[PBEsol with the coupling to phonons] Bi₂Pb₂Pd (#129): Sommerfeld constant γ = 10.52 mJ/(mol K²)
[PBEsol with the coupling to phonons] Nb₂CS MAX phase: Sommerfeld constant γ = 6.08 mJ/(mol K²)